At the HSE06 hybrid DFT level, the (10-10) surface plane of hexagonal CsH [P6<sub>3</sub>/mmc, #194] (film 18.6 angstroms in thickness) shows a distance between the film's outermost nuclei of 17.28 Å and a shortest distance between two atoms of 3.017 Å.